DFT results

Calculations on EuMnO2 in R-3m with PET-OMat-S (machine-learned potential) (remark: not the ground state) yield a volume of the unit cell (hexagonal axes, 12 atoms) of 167.1 Å³.
With r2SCAN+U, we obtain for KFeCl2F in P4/mmm a volume of the unit cell of 103.0 Å³ and a number of atoms in the cell of 5.